Simulation summary

Crystal & Space group & System & Functional & Remark & Result \\
\hline
MgZrS2 & P6_3/mmc & - & DFT (PBEsol) & - & bulk modulus B 109 GPa \\
BaB2PbO6 & R-3 & +1% (10-10) biaxial strain & DFT (PBEsol) & - & frequency of the lowest Γ-point optical mode (negative values denote imaginary frequencies) 73.96 cm-1; ⟨ε∞⟩ 3.970; isotropically averaged refractive index n(λ → ∞) 1.992 \\
KTaP2O6(P2O7) & P2_12_12_1 & N at the O position (N_O), crystallographic site 4a located at 0.01, 0.27, 0.51 & r2SCAN with HSE06 band edges & - & zero-phonon transition energy for electron capture by the q = 0 defect 3.26 eV; structural relaxation energy after a defect of charge 0 captures an electron 1.44 eV; ⟨ħω⟩ (e⁻ capture, initial q = 0) 89 meV; Huang–Rhys factor S (lower bound, electron capture, q = 0) 16.1; classical ΔEb for nonradiative electron capture at charge 0 0.58 eV; PL band maximum ħω_max for radiative capture of a CBM electron in charge state 0 1.83 eV \\
KLi2AsBr6 & R-3 & - & r2SCAN+rVV10 & - & occupied Br 4p band centre relative to the VBM -1.59 eV \\
full-Heusler Ru2VGe & - & - & BLYP & - & formation enthalpy -0.23 eV atom⁻¹ \\
Ni3(O2)4 & R-3 & - & hybrid DFT (HSE06) & - & computed VBM–CBM gap 0.00 eV \\
tetragonal AgInS2 & - & antisite Ag on the In sublattice (Ag_In) & hybrid DFT (HSE06) & - & (+/0) donor level above the valence band 0.44 eV; (+/0) donor level below the conduction band 1.09 eV; (0/-) acceptor level above the valence band 0.45 eV; (0/-) acceptor level below the conduction band 1.07 eV; (-/2-) double acceptor level above the valence band 0.98 eV; (-/2-) double acceptor level below the conduction band 0.54 eV \\
RbLiCd2Cl6 & C2/c & - & r2SCAN+rVV10 & - & energy above the convex hull 107 meV per atom; cohesive energy 2.96 eV atom⁻¹; density 3.00 g cm⁻³ \\
amorphous 76SnO2·17In2O3·7WO3 & - & - & r2SCAN+rVV10 & a learned potential made the glass & Cahill minimum lattice thermal conductivity at 300 K 0.91 W/(m K); Cahill minimum lattice thermal conductivity κ_min at high temperature 1.0 W/(m K); longitudinal elastic wave speed 5.02 km s⁻¹; transverse sound velocity 2.50 km s⁻¹ \\
TaN(10-10) (P-62m)/Ag2SeO4(001) (Fddd) & - & - & r2SCAN+rVV10 & - & shortest distance across the interface 2.04 Å \\
LiAgRhCl6 & P-31c & - & DFT (r2SCAN) & - & ρλ figure of merit along the worst transport axis 108 ×10⁻¹⁶ Ω m²; transport spin polarization -94 % \\
LaMg11 & I4_1/amd & - & DFT (r2SCAN) & - & average Bader volume of La 31.2 Å^3; average Bader volume of Mg 20.9 Å^3 \\